Laboratory data

composition & method & unit cell volume [Å³] \\
\hline
VSe2 (1T, P-3m1, Z = 1) & experiment & 59.29 \\